Computed values

## AlNi12VTi2 (P-6m2, No. 187)
r2SCAN meta-GGA results
reflectance (450 nm): 64 %
reflectance (550 nm): 66 %
reflectance (633 nm): 65 %
reflectance (650 nm): 66 %

## GaCu4Ca (Cmmm, No. 65)
r2SCAN meta-GGA results
reflectance (450 nm): 52 %
reflectance (550 nm): 68 %
reflectance (633 nm): 78 %
reflectance (650 nm): 80 %

## Ag3Mg (I4/mmm, No. 139)
r2SCAN meta-GGA results
reflectance (450 nm): 49 %
reflectance (550 nm): 92 %
reflectance (633 nm): 95 %
reflectance (650 nm): 95 %

## Ba2PtAs3 (Fmmm)
r2SCAN+rVV10 results
reflectance (450 nm): 42 %
reflectance (550 nm): 41 %
reflectance (633 nm): 41 %
reflectance (650 nm): 42 %

## Sc5Cu4In (P4/mmm)
r2SCAN meta-GGA results
reflectance (450 nm): 36 %
reflectance (550 nm): 41 %
reflectance (633 nm): 43 %
reflectance (650 nm): 44 %

## W5VTa4 (P4/mmm, No. 123)
r2SCAN meta-GGA results
reflectance (450 nm): 51 %
reflectance (550 nm): 50 %
reflectance (633 nm): 54 %
reflectance (650 nm): 56 %

## Rh2Mg2La (P4/mbm, No. 127)
r2SCAN meta-GGA results
reflectance (450 nm): 56 %
reflectance (550 nm): 53 %
reflectance (633 nm): 50 %
reflectance (650 nm): 49 %

## Y2ScCSb (P4/mmm)
r2SCAN meta-GGA results
reflectance (450 nm): 31 %
reflectance (550 nm): 33 %
reflectance (633 nm): 40 %
reflectance (650 nm): 43 %